{"formula": "orthorhombic Fe3Mo2S3", "sg": "Imm2", "xc": "DFT (r2SCAN)", "remark": "the magnetic order is undecided", "largest atomic moment [μB]": 1.03, "magnetisation [T]": 0.04, "size of the spin polarisation at Fermi level [%]": 48, "lead of parallel spins over the best other order [meV per magnetic atom]": 0.0}